First-principles data

PET-MAD-S 1.6 (machine-learned potential) gives ZrTl2Ga (space group Fmmm) a volume of the unit cell (16 atoms) of 348.5 Å³.